When MgV6O14(OH)2·2H2O in P1, #1 is calculated with r²SCAN+U, the energy above the convex hull is 27 meV per atom and the crystal density is 2.97 g/cm^3. When M'-GdTaO4(001) with a L12 VRh3(100) overlayer is calculated with r²SCAN+rVV10 with HSE06 band edges (remark: this method failed a lab check: a barrier's change between two metals on one substrate; 4f levels left out), the φBn is 1.78 eV and the φBp is 3.82 eV. When a neutral O vacancy in Ba3Ta4O12 in Im-3m, #229 (under oxygen-rich conditions) is calculated with DFT-r2SCAN, the defect formation energy is 7.13 eV. When Y10Sn4C3 in I4/mmm, #139 is calculated with DFT-r2SCAN, the bulk modulus B0 is 79 GPa. When SrZrN2 in R-3m, #166 ((0001) plane strained biaxially by +2.4%) is calculated with DFT-PBEsol, the strain energy is 18.01 meV per atom and the direction-averaged in-plane stress σip (positive for tension) is 8.224 GPa. We ran DFT-r2SCAN on RbTlAgF3 in P21/m, #11 and found that its hole effective mass along the b axis is 0.79 m₀, its hole effective mass along c is 1.5 m₀ and its mh* normal to the bc plane is 47 m₀. When Sr2TbCu2GaO7 in Ima2 (at 300 K) is calculated with DFT-r2SCAN, the force from third-order IFCs as % of that from second-order IFCs at classical thermal displacements is 19, the percentage contribution of four-phonon processes to the scattering of heat-carrying phonons is 8 and the percentage contribution of tunneling to thermal conductivity is 19. We ran DFT-r2SCAN on skutterudite Co2Ge3S3 in R-3 and found that its shear modulus μ is 92 GPa and its modulus of elasticity is 219 GPa. When LaPdAl4 in Cmcm, #63 is calculated with DFT-r2SCAN, the shear modulus μ is 55.6 GPa, the modulus of elasticity is 137 GPa, the Poisson ratio (ν) is 0.24, the crystal density is 5.01 g/cm^3, the hydrostatic bulk modulus is 86.2 GPa and the universal anisotropic index is 0.17. When MgHgTe2 in P3m1, #156 (2 GPa) is calculated with DFT-r2SCAN (remark: without LO-TO splitting), the highest phonon wavenumber at q = 0 (without LO–TO splitting) is 262 cm^-1. We ran DFT-r2SCAN on a self-localized electron in ZnGaAsS in R3m, #160 (remark: no self-trapped carrier was found) and found that its self-trapping energy is 0.00 eV. We ran DFT-r2SCAN on Bi3Ga5O12 in Ia-3d and found that its electron occupation of the 6s subshell per bismuth atom is 1.8, its band center ε_6s − E_VBM of occupied Bi states is -8.12 eV, its electron occupation of the 6p subshell per bismuth atom is 1.2, its band center ε_6p − E_VBM of occupied Bi states is -3.89 eV, its electron occupation of the 4s subshell per gallium atom is 0.5 and its band center ε_4s − E_VBM of occupied Ga states is -6.14 eV. When the (11-22) surface of SrAs2O6 in P-31m is calculated with DD-RSH-CAM, as a correction to r²SCAN+rVV10, the surface DD-RSH-CAM ionization potential is 9.55 eV and the surface DD-RSH-CAM electron affinity is 1.86 eV. We ran DFT-HSE06 on InGaAl2P4 in P-4m2 and found that its calculated bandgap is 2.27 eV. When Bi3W2SbO12 in P1, #1 is calculated with DFT-r2SCAN (remark: signs depend on the cell's orientation), the piezoelectric stress constant (e21) is -2.43 C/m², the piezoelectric stress constant (e22) is -4.09 C/m², the piezoelectric stress constant (e23) is 0.76 C/m², the piezoelectric stress constant (e24) is -0.57 C/m², the piezoelectric stress constant (e25) is -0.34 C/m² and the piezoelectric stress constant (e26) is -0.37 C/m². We ran DFT-r2SCAN on neutral interstitial B in Y2TaPd9 in P4/mmm, #123 (24 atoms per supercell, pure elements as reference) and found that its defect formation energy is 0.38 eV. When electrons in the conduction band of MgHg4S5 in I-4m2, #119 is calculated with r²SCAN + SOC (remark: The undoped crystal's own electrons and holes change the coefficient by 10 μV/K or more up to 10¹⁸ per cm³ at 600 K and up to 10¹⁸ at 900 K, and the second set's often at heavier doping and lower temperature too. Those values hang on the gap, and on giving electrons and holes the same relaxation time. r2SCAN usually makes a gap too narrow), the maximum S²σ/τ at 300 K is 1.0 ×10¹⁰ W/(m K² s), the maximum S²σ/τ at 600 K is 2.9 ×10¹⁰ W/(m K² s) and the maximum S²σ/τ at 900 K is 5.2 ×10¹⁰ W/(m K² s). When BiIn3S4 in Cc, #9 is calculated with DFT-r2SCAN (remark: signs depend on the cell's orientation), the second-order NLO tensor element d11 is 58.2 pm/V, the second-order NLO tensor element d33 is 48.7 pm/V, the second-order NLO tensor element d13 is -31.2 pm/V, the second-order NLO tensor element d31 is 28.0 pm/V, the second-order NLO tensor element d12 is -15.7 pm/V and the second-order NLO tensor element d32 is -10.7 pm/V. We ran r²SCAN+U and HSE06 on AlVAsO6 in P42nm, #102 and found that its highest LO frequency of the IR-active modes is 862 cm^-1. We ran DFT-HSE06 on interstitial Cu in amorphous Al2MgO4 (remark: this method failed its lab check; a learned potential made the glass) and found that its SD of the (+2/+1) level above EV over sites is 0.39 eV, its SD of the (+1/0) level above EV over sites is 0.41 eV, its SD of the (0/-1) level above EV over sites is 0.40 eV and its SD of the (+1/-1) level above EV over sites is 0.37 eV. We ran r²SCAN+rVV10 on MoTeSe in R3m, #160 (for T = 300 K) and found that its median MFP of heat-carrying phonons is 110 nm, its median group speed of heat-conducting phonon modes is 2.5 km s⁻¹ and its median τ of heat-carrying phonons is 32 ps. We ran DFT-HSE06 on CaYMn2O6 in Pmn21 and found that its calculated single-spin-channel band gap is 4.63 eV. When Y4Ga3Si in Pmm2 is calculated with DFT-r2SCAN, the magnetic moment is 0.15 μB per atom. When Rb2K2AgAuP2 in C2, #5 (periodic 1/1 multilayer) is calculated with PBEsol+D3(BJ), the electron effective mass m* is 0.35 m₀.